Simulation summary

AM05 run on ferroelectric orthorhombic zirconia finished: unit-cell volume = 134.9 Å³, number of formula units Z = 4
DFT (r2SCAN) run on TiV2S4 (space group C2/m) finished: unit-cell volume (Z = 2) = 239.1 Å³, volume per atom = 17.08 Å³
DFT (r2SCAN) run on BScW₄ (space group P4/nmm) finished: conventional cell volume (Z = 2) = 186.1 Å³
DFT (r2SCAN) run on Mg₉Pd₄Sc₁₁ (space group Cmmm) finished: cell volume (48 atoms) = 1034 Å³
DFT-PBEsol run on indium nitride finished: volume of the conventional unit cell = 61.59 Å³, number of atoms in the cell = 4, volume per atom = 15.40 Å³
DFT-PBEsol run on F₆FeTa (space group Fm3̄m) finished: unit cell volume = 517.6 Å³, number of formula units Z = 4
SevenNet-l3i5 (machine-learned potential) run on La2YLuO6 (space group P3m1) finished: volume of the unit cell (Z = 1) = 149.4 Å³
DFT (r2SCAN) run on Cd₂HgMgS₄ (space group R3m) finished: unit cell volume (hexagonal axes) = 597.9 Å³, number of atoms in the cell = 24
DFT (r2SCAN) run on Na6Li2Ti7O18 (space group C2221) finished: volume of the conventional unit cell = 1502 Å³, number of formula units Z = 4
r2SCAN+rVV10 run on boric acid (space group P1̄) finished: unit-cell volume = 120.7 Å³, number of formula units Z = 2
PET-MAD-S 1.6 (machine-learned potential) run on Au₄BiIn₂Sb (space group F222) (remark: doubtful: it relaxed to a cell whose proportions differ from the given one's by over 8%) finished: conventional cell volume (32 atoms) = 754.3 Å³
DFT-PBEsol run on Cs2SnCl5Br (space group I4mm) finished: volume of the unit cell (Z = 2) = 565.7 Å³